First-principles data

According to r2SCAN+D3(BJ), VSn2S4Se2 (P-3m1) has a unit cell volume of 199.8 Å³ and a number of formula units Z of 1.

At the PBEsol level, L12 YIn3 shows a volume of the unit cell of 95.14 Å³, a number of formula units Z of 1 and a volume per atom of 23.78 Å³.

According to r2SCAN, InGaAl2N3P (Imm2) has a cell volume V (32 atoms) of 446.9 Å³.

At the PBE level, zinc-blende GaAs (F-43m) shows a unit-cell volume (Z = 4) of 190.0 Å³ and a volume per atom of 23.75 Å³.

At the r2SCAN level, Ba3CuTaN4 (P4/nmm) shows a volume of the unit cell (Z = 2) of 353.3 Å³ and a volume per atom of 19.63 Å³.

According to r2SCAN, Ag3In2(PO4)3 (C2/c) has a unit cell volume of 987.2 Å³ and a number of formula units Z of 4.

According to PET-MAD-S 1.6 (machine-learned potential), In4GaAlAs6 (Cm) has a volume of the conventional unit cell (Z = 2) of 635.2 Å³.

According to PBEsol, TiSiC2 (R3m) has a unit-cell volume (hexagonal axes, 12 atoms) of 139.0 Å³.

According to PET-OMAD-S (machine-learned potential), InGaSb2 (P3m1) has a cell volume (4 atoms) of 126.2 Å³.

According to r2SCAN+rVV10, HfTiSe2Te2 (P3m1) has a volume of the unit cell of 159.3 Å³ and a number of formula units Z of 1.

According to SOGGA11, Ga3AlAs4 (Amm2) has a volume of the unit cell of 365.0 Å³ and a number of formula units Z of 2.

According to r2SCAN, Ni2GeS3 (Cc) has a unit cell volume of 409.9 Å³, a number of formula units Z of 4 and a volume per atom of 17.08 Å³.

At the PW91 level, Ge3Si2C (I-4m2) shows a unit-cell volume (12 atoms) of 223.0 Å³ and a volume per atom of 18.58 Å³.

At the HSE06 level, VPt2 (Cmcm) shows a cell volume of 173.6 Å³ and a number of formula units Z of 4.

According to r2SCAN, CdVO3 (Pnma) has a unit cell volume of 268.4 Å³ and a number of formula units Z of 4.

According to PBEsol, HfRu2Ge (Fm-3m) has a cell volume V (Z = 4) of 236.9 Å³.

At the PBEsol level, Ta4V2N3 (C2/m) shows a unit cell volume (18 atoms) of 219.1 Å³.

According to r2SCAN+rVV10, IrGa2 (Fm-3m) has a unit cell volume (12 atoms) of 201.1 Å³.

At the PET-OMat-S (machine-learned potential) level, Mg2Sc2MoWO8 (C2/m) (remark: not the ground state; doubtful: it relaxed to a cell whose proportions differ from the given one's by over 8%) shows a unit cell volume (28 atoms) of 351.2 Å³.

At the OFR2 level, TaTi2Ru3 (P4/mmm) shows a unit cell volume (Z = 1) of 88.00 Å³.

At the PBEsol level, Zr2Ti2CuAg (P4mm) shows a unit cell volume (Z = 1) of 105.9 Å³.

At the r2SCAN level, Sc3Cd2In (P4/mmm) shows a unit-cell volume (6 atoms) of 132.3 Å³ and a volume per atom of 22.05 Å³.

According to MACE-MPA-0 (machine-learned potential), ruthenium oxide (I41/amd) has a unit cell volume of 150.1 Å³ and a number of atoms in the cell of 12.

At the PBE+U level, CoS2O5 (C2/c) shows a volume of the unit cell of 428.2 Å³ and a number of atoms in the cell of 32.